Calculated properties

compound & space group & method & remark & result \\
\hline
CrCo$_2$S$_4$ & I-42m, No. 121 & rev-vdW-DF2 & - & unit cell volume (14 atoms) 255.1 Å³ \\
Li$_8$Se$_3$S & Pm-3m, No. 221 & DFT (PBEsol) & - & unit cell volume 202.7 Å³; number of formula units Z 1; volume per atom 16.89 Å³ \\
Cu3Au-type Ir$_3$Ti & - & hybrid DFT (HSE06) & - & unit cell volume 56.38 Å³; number of atoms in the cell 4; volume per atom 14.10 Å³ \\
GaIn$_3$N$_4$ & Pm, No. 6 & SevenNet-0 (machine-learned potential) & - & unit cell volume 119.6 Å³; number of formula units Z 1; volume per atom 14.94 Å³ \\
YbFe2O4 & R-3m & r²SCAN+rVV10 & - & unit cell volume (hexagonal axes) 253.3 Å³; number of formula units Z 3; volume per atom 12.06 Å³ \\
InNi$_2$Sc$_2$ & Cmmm, No. 65 & DFT (r2SCAN) & - & unit cell volume (Z = 2) 173.7 Å³ \\
Al$_2$B$_2$N$_2$SbAs & Pmm2, No. 25 & PET-MAD-S 1.6+D3(BJ) (machine-learned potential) & - & unit cell volume 136.5 Å³; number of atoms in the cell 8 \\
CuNi5B6 & Cm & r²SCAN+rVV10 & - & unit cell volume 209.9 Å³; number of atoms in the cell 24 \\
Ag$_7$AsS$_6$ & P2$_1$3, No. 198 & B3LYP & - & unit cell volume (Z = 4) 1297 Å³ \\
Ag$_2$PtPd$_5$ & P2/m, No. 10 & OFR2 & - & unit cell volume (Z = 1) 121.0 Å³ \\
Pr$_4$Si$_3$S$_{12}$ & R3c, No. 161 & DFT (r2SCAN) & - & unit cell volume (hexagonal axes) 2588 Å³; number of atoms in the cell 114; volume per atom 22.70 Å³ \\
SnMnPd$_2$ & Fm-3m, No. 225 & MACE-MPA-0 (a learned potential that was trained on PBE), at its own relaxed structure and not DFT's & - & unit cell volume 264.3 Å³; number of formula units Z 4 \\
3R-niobium(IV) selenide & - & DFT (LDA) & - & unit cell volume (hexagonal axes) 183.8 Å³; number of atoms in the cell 9; volume per atom 20.42 Å³ \\
orthorhombic Tm₂NiSn₆ & #65 & DFT (r2SCAN) & - & unit cell volume (Z = 2) 424.4 Å³ \\
Al$_3$Cu & P4/mmm, No. 123 & DFT (PBE) & - & unit cell volume 60.33 Å³; number of formula units Z 1; volume per atom 15.08 Å³ \\
Al$_2$Co & Cmcm, No. 63 & MACE-MPA-0 (machine-learned potential) & doubtful: it relaxed to a cell whose proportions differ from the given one's by over 8% & unit cell volume 152.6 Å³; number of atoms in the cell 12; volume per atom 12.72 Å³ \\